Simulation summary

ZnSc2O4 (space group Fd-3m, no. 227), Zn-on-Sc antisite defect, in the growth that favours it most
functional: r2SCAN with HSE06 band edges
remark: further charges may be stable
formation energy ΔE_f with the Fermi level at the center of the bandgap: 0.27 eV

Fm-3m Pt(110) on R-3m CuAlO2(01-12)
functional: r2SCAN+rVV10
minimum distance across the interface d_min: 2.17 Å
interface dipole Δ: 1.08 eV

Sr2InGaS5 (space group Cmc2_1, no. 36), mobile holes (h⁺)
functional: HSE06 + spin-orbit coupling
thermoelectric power at 900 K and a carrier density of 1e+18 cm⁻³: 784 μV K⁻¹
thermoelectric power at 900 K and a carrier density of 1e+19 cm⁻³: 586 μV K⁻¹
thermoelectric power at 900 K and a carrier density of 1e+20 cm⁻³: 390 μV K⁻¹
thermoelectric power at 900 K and a carrier density of 1e+21 cm⁻³: 204 μV K⁻¹

glassy Zn-W-In-O (cation ratio Zn:W:In = 74:20:6)
functional: r2SCAN+rVV10
remark: a learned potential made the glass
harmonic vibrational heat capacity per unit mass at 100 K: 0.205 J/g·K
harmonic vibrational heat capacity per unit mass at 150 K: 0.281 J/g·K
harmonic vibrational heat capacity per unit mass at 200 K: 0.338 J/g·K
harmonic vibrational heat capacity per unit mass at 250 K: 0.380 J/g·K
harmonic vibrational heat capacity per unit mass at 300 K: 0.410 J/g·K
harmonic vibrational heat capacity per unit mass at 400 K: 0.451 J/g·K

ordered BaSe0.25Te0.75 (space group Cmmm, no. 65)
functional: hybrid DFT (HSE06)
lowest q = 0 optical phonon frequency ν_opt (minus sign if imaginary): 44.48 cm-1

Mg2Pt2In (space group P4/mbm, no. 127)
functional: DFT (r2SCAN)
small-sphere absorption in water over the 400–700 nm range: 16 μm²/μm³
small-sphere absorption in water over the 700–1350 nm range: 2.7 μm²/μm³

V6RuIr (space group Amm2, no. 38)
functional: DFT (r2SCAN)
elastic constant C11: 378 GPa
elastic constant C12: 150 GPa
elastic constant C13: 209 GPa
elastic constant C22: 443 GPa
elastic constant C23: 148 GPa
elastic constant C33: 390 GPa

In3SbTe2 (space group Immm, no. 71)
functional: r2SCAN, from the Fermi surface
⟨ω_p⟩: 5.66 eV